Calculated properties

r2SCAN+rVV10 run on Fr2O [R-3m, rhombohedral] finished: electric field gradient V_zz at Fr = 10.7 ×10²¹ V/m², asymmetry parameter η of the Fr EFG tensor = 0.00, electric field gradient V_zz at O = -0.44 ×10²¹ V/m², asymmetry parameter η of the O EFG tensor = 0.00, magnitude of e²qQ/h at the O site = 0.271 MHz, highest-frequency O NQR line = 0.081 MHz
r2SCAN run on Ga3Al4N7 [R3m, rhombohedral], P substituting for N (site 7 of 7), doped with 3.57% phosphorus finished: calculated max. energy gap near E_F = 1.737 eV, calculated highest occupied to lowest unoccupied eigenvalue gap = 1.737 eV
r2SCAN+rVV10 run on SnGeTe2 [Pnma] finished: electric field gradient V_zz at Sn = -8.87 ×10²¹ V/m², asymmetry parameter η of the Sn EFG tensor = 0.82, electric field gradient V_zz at Ge = -3.15 ×10²¹ V/m², asymmetry parameter η of the Ge EFG tensor = 0.31, magnitude of e²qQ/h at the Ge site = 14.9 MHz, highest-frequency Ge NQR line = 2.47 MHz
r2SCAN run on LaNi2SnN [Cmcm] finished: electric field gradient V_zz at La = 14.8 ×10²¹ V/m², asymmetry parameter η of the La EFG tensor = 0.34, magnitude of e²qQ/h at the La site = 73.6 MHz, highest-frequency La NQR line = 15.6 MHz, electric field gradient V_zz at Ni = 1.47 ×10²¹ V/m², asymmetry parameter η of the Ni EFG tensor = 0.79
r2SCAN run on hexagonal PuAl3 [P63/mmc, hexagonal] finished: magnitude of the Pu spin magnetic moment with spin-orbit coupling = 4.67 μ_B
r2SCAN+rVV10 run on KAgAmTe3 [Cmcm] finished: N(E_F) = 0.51 per eV per atom
r2SCAN run on K7CaLu2B15O30 [R32] finished: valence-band separation E_v1 − E_v2 = 0.00 eV
r2SCAN run on Ca2NI [P63/mmc] finished: high-frequency edge of the phonon DOS = 470 cm-1, arithmetic mean of the phonon frequencies = 201 cm-1, Θ_D from the first moment of the phonon DOS = 385 K, largest gap in the vibrational density of states (VDOS) = 0 cm-1, zero-point vibrational energy = 37.4 meV/atom, specific heat at constant volume at 298 K = 0.411 kJ/(kg K)
PET-OMAD-S (machine-learned potential) run on IrRhIn4 [P4/mmm, tetragonal] finished: G_VRH = 28.52 GPa, Hill-averaged Young's modulus = 78.53 GPa, elastic stiffness constant C11 = 144.2 GPa, elastic stiffness constant C12 = 88.14 GPa, elastic stiffness constant C13 = 86.70 GPa, elastic stiffness constant C33 = 145.7 GPa
r2SCAN run on Nd3GaO6 [Cmc21, orthorhombic] finished: 11 component of the elastic stiffness tensor in Voigt notation = 224 GPa, 12 component of the elastic stiffness tensor in Voigt notation = 82.1 GPa, 13 component of the elastic stiffness tensor in Voigt notation = 93.4 GPa, 22 component of the elastic stiffness tensor in Voigt notation = 218 GPa, 23 component of the elastic stiffness tensor in Voigt notation = 93.5 GPa, 33 component of the elastic stiffness tensor in Voigt notation = 262 GPa
HSE06 run on Cu2HgSnTe2Se2 [C2, monoclinic], Li substituting for Hg finished: (0/-1) defect level above the top of the valence band = 0.04 eV, (0/-1) defect level below the bottom of the conduction band = 0.33 eV
r2SCAN run on BaZn2AlSi [Imm2, orthorhombic] finished: L* = 78, redness (a*) = -2, color parameter b* = -3, C* value in CIELAB color space = 4
r2SCAN run on CsKPdF6 [P3m1, trigonal] finished: average Bader volume per Cs atom = 31.8 Å^3, average Bader volume per K atom = 21.2 Å^3, average Bader volume per Pd atom = 10.3 Å^3, average Bader volume per F atom = 15.5 Å^3
r2SCAN+U run on Fe7V3O16 [P1, triclinic] finished: K_0 = 159 GPa
r2SCAN+rVV10 run on C6H10Cl4CuN8 [P21/c, monoclinic] finished: electron band mass = 8.60 m₀
r2SCAN+rVV10 run on C9H13N3O3 [P-1, triclinic] finished: number of 2p electrons per nitrogen atom in filled states = 3.2, DOS-weighted average of E − E_VBM over occupied N 2p states = -4.56 eV